According to r2SCAN meta-GGA, Al2O3 (space group Amm2) has a volume of the conventional unit cell of 123.7 Å³ and a number of atoms in the cell of 10.
At the r2SCAN meta-GGA level, Ag3SCl (space group R3) shows a volume of the conventional unit cell (hexagonal axes, Z = 3) of 323.4 Å³.
According to HSE06 hybrid DFT, LiCd2AlTe4 (space group I-42m) has a volume of the conventional unit cell (16 atoms) of 521.8 Å³.
At the r2SCAN meta-GGA level, antiperovskite Ni3ZnN shows a volume of the conventional unit cell of 51.65 Å³ and a number of atoms in the cell of 5.